formula	space group	system	method	electronic specific heat coefficient [mJ/(mol K²)]	measured
tetragonal C2 Cr1 Ta1(110) surface	P4/mmm, no. 123	t_film = 8.6 Å	PBEsol+DMFT	17.624	-
tetragonal Pb2 Ru1	I4/mcm, no. 140	-	PBEsol+DMFT	6.948	-
CoCu2	P2/m	(001) surface, 12.3 Å film	PBEsol+DMFT	40.47	-
rock-salt titanium mononitride (TiN)	-	+0.5% equibiaxial strain in (001)	PBEsol+DMFT	2.364	unstrained TiN (B1, Fm-3m): Sommerfeld coefficient 3.3 mJ/(mol K²) (low-temperature specific heat)
Mn2Co2Al7	C2/m	-1% biaxial strain in the (001) plane	PBEsol+DMFT	75.69	-
rhombohedral Cu2 Ga1 Rh1 Sc4	R-3m, no. 166	-	PBEsol+DMFT	10.448	-
V2Se3Te	P-6m2	on the lattice of Mo2Se3Te	PBEsol+DMFT	38.862	-
tetragonal Cu1 Fe4 Sc5	P4/mmm, no. 123	-	PBEsol+DMFT	49.08	-
tetragonal Cu1 Mo1 Pt1	I4mm, no. 107	-	PBEsol+DMFT	3.921	-
NiSiP2	P3m1	-	PBEsol+DMFT	3.960	-
hexagonal titanium ditelluride (TiTe2)	P6_3mc, no. 186	-	PBEsol+DMFT	4.614	-
rhombohedral Hf2 Mn3 Nb1	R-3m, no. 166	-	PBEsol+DMFT	52.692	-
Ti5Co6Cu	Immm	(001) surface, 6.0 Å film	PBEsol+DMFT	46.06	-
cubic Ir1 Mo2 Ni1 Si2	F-43m, no. 216	-	PBEsol+DMFT	25.968	-
orthorhombic Bi1 Ni2 O8 Sb1	Immm, no. 71	with the lattice vectors of Fe2BiSbO8	PBEsol+DMFT	38.81	-
trigonal Ge2 Mg1 Rh2 Y1	P-3m1, no. 164	-	PBEsol+DMFT	6.900	-